Calculated properties

- Pd8Sn2B (Immm): r2SCAN meta-GGA absorption cross section per particle volume (C_abs/V) for a small sphere immersed in water, 400 to 700 nm 21 μm²/μm³, absorption cross section per particle volume (C_abs/V) for a small sphere immersed in water, 700 to 1350 nm 5.3 μm²/μm³
- ScCo2NiC (P4/mmm): r2SCAN meta-GGA absorption cross section per particle volume (C_abs/V) for a small sphere immersed in water, 400 to 700 nm 13 μm²/μm³, absorption cross section per particle volume (C_abs/V) for a small sphere immersed in water, 700 to 1350 nm 5.3 μm²/μm³
- cubic Al2NOSc6 (#225): r2SCAN meta-GGA absorption cross section per particle volume (C_abs/V) for a small sphere immersed in water, 400 to 700 nm 14 μm²/μm³, absorption cross section per particle volume (C_abs/V) for a small sphere immersed in water, 700 to 1350 nm 3.0 μm²/μm³
- orthorhombic AgRh2Zn3 (#65): r2SCAN meta-GGA absorption cross section per particle volume (C_abs/V) for a small sphere immersed in water, 400 to 700 nm 20 μm²/μm³, absorption cross section per particle volume (C_abs/V) for a small sphere immersed in water, 700 to 1350 nm 5.1 μm²/μm³